First-principles data

crystal; space group; case; theory; remark; result
Co5Pd2Ni; R3m; -; PBEsol; -; net magnetic moment μ 1.2 μB/atom
Mn2VO4(OH); Pnma; -; r2SCAN+U; -; "average Bader volume per Mn atom 10.2 Å^3; average Bader volume per V atom 7.6 Å^3; average Bader volume per O atom 14.8 Å^3; average Bader volume per H atom 1.9 Å^3"
wakefieldite (YVO4); -; shear strain of +4.5% between the [001] and [100] directions; r²SCAN; -; "E(ε) − E(0) 4.139 meV atom⁻¹; shearing stress (τ) 2.212 GPa"
scheelite CaWO4; -; -; revPBE+D3; the highest of several in any direction; wavenumber of the LO mode at the zone centre 878 cm-1
antiperovskite Ti3AlN (100) grown on cubic TiW (100) [bcc (100)]; -; -; r2SCAN+rVV10; -; "interfacial work of separation 3.24 J m-2; minimum distance across the interface d_min 2.50 Å; contact potential Vc 0.47 eV"
La4BiAsS2; P2/m; -; r2SCAN+rVV10; -; formation energy -2.0 eV/atom
Na2BaSrBi2; P-4m2; -; PBEsol; -; Debye characteristic temperature from elastic data 142.7 K
NaCdSbTe3; P21/m; -; r2SCAN+rVV10; -; "ΔE_hull 51 meV atom⁻¹; E_coh per atom 2.60 eV/atom; D_calc 5.47 g/cm^3; SOC-corrected formation energy -0.468 eV/atom"
Sr2Pd5Cu5; Pmmm; -; r²SCAN; -; "modulus of rigidity 49.8 GPa; modulus of elasticity 130 GPa; Poisson's ratio ν 0.31; D_calc 8.31 g/cm^3; bulk modulus B 111 GPa; A^U 0.06"
Na2ZnGe2S6; Cc; at 300 kelvin; r²SCAN; -; "phononic part of the thermal conductivity 0.69 W m⁻¹ K⁻¹; phonon thermal conductivity of the isotopically pure crystal 0.70 W m⁻¹ K⁻¹; lattice contribution to the thermal conductivity with 100 nm grains 0.60 W m⁻¹ K⁻¹; lattice heat diffusivity 0.43 mm²/s; isochoric volumetric heat capacity 1.60 MJ/(m³ K); heat-capacity-weighted mean anharmonic linewidth relative to frequency (%) 5.7"
HfNbLiCuSn4; Pmm2; -; r²SCAN; -; "D_calc 8.732 g/cm^3; mean nearest-neighbour distance 2.779 Å; lattice parameter a 4.078 Å; length of lattice vector b 4.086 Å; c 9.321 Å; mean distance d_avg of the 12 nearest atoms from the Nb site 3.053 Å"
Y5Ru4Rh; P4/mmm; -; r²SCAN; -; density of states at the Fermi level 0.53 per eV per atom
CaMgZnIn; F-43m; -; r²SCAN; -; "C_abs/V of a small sphere in water (400–700 nm) 20 μm²/μm³; C_abs/V of a small sphere in water (700–1350 nm) 2.9 μm²/μm³"
bcc Nb (110) grown on monoclinic ScTaO4 (010); -; -; r2SCAN+rVV10; -; "minimum distance across the interface d_min 2.19 Å; interfacial dipole energy 0.971 eV"
monolayer Sb2Te3 stacked on monolayer InSe; -; -; r2SCAN+rVV10 with HSE06 band edges; this method failed a lab check: barrier for holes; hole barrier from InSe into Sb2Te3 -1.21 eV
Cu2NiSn; P4/mmm; -; r²SCAN; -; "hyperbolic spectral bandwidth Δ(ħω) 0.00 eV; interband ε2 averaged over 800–2500 nm 13"